DFT results

1. MgCd3S2Se2 (space group Cm): PET-MAD-S 1.6 (machine-learned potential) cell volume 421.2 Å³, number of formula units Z 2
2. Sc3TiRh4SbTe3 (space group P-42m): r²SCAN volume of the conventional unit cell (Z = 1) 242.5 Å³